At the r2SCAN level, Bi_Sb in La4SbSe3 (space group #139) (substituted fraction x = 1/5) shows a density of states N(E) averaged over approximately E_F ± 0.4 eV of 0.562 states/eV per atom.

At the PBEsol level, the lead cadmium beryllium selenide Pb2CdBeSe4 (space group #156) shows a CBM effective mass of 0.69 m₀.

According to PBEsol+DMFT, Rh2AlGa (space group R-3m) (2 + 2 superlattice) has a largest screened d-shell local moment in the paramagnetic phase of 0.057 Bohr magnetons, a highest instantaneous on-site magnetic moment of the d electrons of 1.156 Bohr magnetons and a QP mass enhancement of 1.084.

According to PBEsol, the (010) surface of NbCo2B2 (space group Cmc21) (14.2 Å film) has a γ_surf of 3.47 J m-2.

According to HSE06, BiNbO4 (space group Pnna) (remark: of the electrons alone, at long wavelengths) has an index of refraction of 2.25 and a Δn of 0.0563.

At the r2SCAN level, FePd3 intermetallic (space group #59) shows a C11 of 298 GPa, a C12 of 126 GPa, a C13 of 138 GPa, a C22 of 267 GPa, a C23 of 151 GPa and a C33 of 267 GPa.

At the r2SCAN+rVV10 level, the (001) surface of LaCoSb2 (space group P4/nmm) shows a γ_surf of 1.05 J m-2.

According to r2SCAN+rVV10, the rubidium gold thallium phosphide RbAu4TlP2 (space group #82) has a hole effective mass m_h* in the (001) plane of 1.3 m₀ and a hole effective mass along the c axis of 1.0 m₀.

At the r2SCAN level, amorphous La51Ti35Lu14 oxide (remark: a learned potential made the glass) shows an ε_s of 21.3.

According to r2SCAN+rVV10, KHgSbBr6 (space group #149) has a principal EFG component V_zz at the Br site of -22.7 ×10²¹ V/m², an EFG asymmetry (Br) of 0.58, a Br quadrupolar coupling constant C_Q (absolute value) of 170 MHz and a highest Br NQR frequency of 89.3 MHz.

At the r2SCAN level, SrRuZn2Ga intermetallic (space group #123) shows a Ga 4p orbital occupancy per atom of 2.6 and a Ga 4p-band center vs. E_F (occupied states) of -2.23 eV.

At the MGGAC level, a (110)-oriented surface of potassium barium antimonide KBaSb (space group #216) (11.5 Å slab) shows a surface electron affinity χ of 1.57 eV.

According to r2SCAN+rVV10 with HSE06 band edges, hexagonal LaSeF(0001) on a rhombohedral Bi2GeTe4(0001) substrate has a VBO (film relative to the substrate) of -1.44 eV.

According to HSE06, the magnesium titanium oxide Mg26TiO27 (space group #225) has a theoretical band gap E_g of 1.92 eV.

At the r2SCAN level, CoPt5 intermetallic (space group #12) shows a Co quadrupolar coupling constant C_Q (absolute value) of 51.9 MHz and a highest Co NQR frequency of 11.0 MHz.

At the LAK level, K2CaH4 (space group I4/mmm) (remark: doubtful) shows a CBM effective mass of 0.87 m₀.

At the r2SCAN level, Ba3InAlSn2 intermetallic (space group #44) shows an Al quadrupolar coupling constant C_Q (absolute value) of 2.89 MHz and a highest Al NQR frequency of 0.862 MHz.

According to HSE06, cadmium carbodiimide (CdCN2) (space group #166) has a theoretical band gap E_g of 3.64 eV.

According to r2SCAN with HSE06 band edges, interstitial O in Li4SeO5 (space group C2/c) (in the growth that favours it most) has a ΔH_f (E_F = E_VBM + E_g/2) of 2.87 eV.

At the r2SCAN+rVV10 shifted to the HSE06 gap level, C12H4Cl8CrN2 (space group C2/c) shows a theoretical energy difference ΔE (absorption onset minus band gap) of 0.04 eV, a direct absorption onset at α = 10 μm⁻¹ of 2.18 eV, an absorption coefficient at 589 nm from direct transitions of 0.00 per μm and a photovoltaic efficiency limit of a 0.5 μm film from direct optical transitions of 18.9 %.

At the r2SCAN level, the hafnium nickel silicide HfNiSi4 (space group #12) shows an average volume per atom of 15.4 A^3/atom.

At the r2SCAN level, TaNbW4Mo2 intermetallic (space group #115) shows a shear modulus G of 123 GPa, an E-modulus of 321 GPa, a Poisson ratio of 0.31, a crystal density of 15.4 g/cm3, a hydrostatic bulk modulus of 276 GPa and a universal elastic anisotropy index of 0.20.

According to r2SCAN with hybrid band edges, amorphous Si0.9Ta0.1O1.76N0.2 on 4H-SiC (remark: a learned potential made the glass; this method failed a lab check: barrier for electrons) has a conduction band discontinuity (insulator relative to the semiconductor) of 2.54 eV.

At the r2SCAN with hybrid band edges level, GaN covered by In0.6Si0.4O1.7 (remark: a learned potential made the glass; this method failed a lab check: barrier for electrons) shows a conduction band discontinuity (insulator relative to the semiconductor) of 0.075 eV.